First-principles data

crystal & symmetry & method & result \\
\hline
Ta-Nb-Mo compound TaNbMo$_{3}$ & #160 & PET-OMat-S (machine-learned potential) & unit cell volume (hexagonal axes, Z = 3) 250.2 Å³ \\
CoIr3 & P-6m2 & r2SCAN & unit cell volume 54.24 Å³; number of formula units Z 1 \\
Mg-Zr-In compound MgZr$_{2}$In & #123 & HISS & unit cell volume 87.15 Å³; number of formula units Z 1 \\
calcium iron niobium nitride (CaFeNb$_{2}$N$_{4}$) & #63 & r2SCAN & unit cell volume 361.6 Å³; number of formula units Z 4 \\
MnAg$_{4}$Ge$_{2}$S$_{7}$ & #9 & r2SCAN & unit cell volume (56 atoms) 1239 Å³ \\
magnesium copper cobalt oxide (MgCu$_{2}$CoO$_{4}$) & #6 & SevenNet-l3i5 (machine-learned potential) & unit cell volume 95.68 Å³; number of formula units Z 1; volume per atom 11.96 Å³ \\
chalcopyrite zinc tin arsenide & #122 & PBEsol & unit cell volume (16 atoms) 401.3 Å³ \\
rubidium plutonium tin bromide (RbPuSn$_{2}$Br$_{8}$) & #2 & r2SCAN+rVV10 & unit cell volume 845.3 Å³; number of formula units Z 2; volume per atom 35.22 Å³ \\
platinum selenide (PtSe) & #131 & HSE06 & unit cell volume 86.46 Å³; number of atoms in the cell 4; volume per atom 21.61 Å³ \\
Mg4Au8Al3Si & Pm-3m & r2SCAN+rVV10 & unit cell volume 263.6 Å³; number of atoms in the cell 16 \\
BAl$_{3}$Sb$_{4}$ & #115 & LDA & unit cell volume 203.5 Å³; number of atoms in the cell 8 \\
LaYCu2O4 & P-3m1 & r2SCAN+D3(BJ) & unit cell volume 132.6 Å³; number of formula units Z 1; volume per atom 16.57 Å³ \\